Computed values

formula  symmetry  functional  total magnetic moment per formula unit [μB]
Ag₂HfO₃  R3  DFT (r2SCAN)  0.00